[r2SCAN+rVV10] NiGeS3 (C2/m, No. 12): number of electrons in occupied 3d states per Ni atom = 8.7, band center ε_3d − E_VBM of occupied Ni states = -1.38 eV, number of electrons in occupied 4s states per Ge atom = 1.2, band center ε_4s − E_VBM of occupied Ge states = -10.61 eV, number of electrons in occupied 4p states per Ge atom = 2.2, number of electrons in occupied 3p states per S atom = 4.5
[DFT-r2SCAN] FeCo5Rh2 (Amm2, No. 38): ΔEf = 0.01 eV atom⁻¹